According to r2SCAN+U, Ni2FeAsO6 in R3 has a shear modulus of 98.6 GPa, a Young's modulus of elasticity of 255 GPa, a Poisson's ratio of 0.29, a D_calc of 5.88 g cm⁻³, an incompressibility K of 206 GPa and a universal anisotropy index A^U of 0.07.
According to r2SCAN meta-GGA, Y3HfIr4 in P4/mmm, #123 has a shear modulus of 48.9 GPa, a Young's modulus of elasticity of 133 GPa, a Poisson's ratio of 0.36, a D_calc of 13.1 g cm⁻³, an incompressibility K of 154 GPa and a universal anisotropy index A^U of 0.35.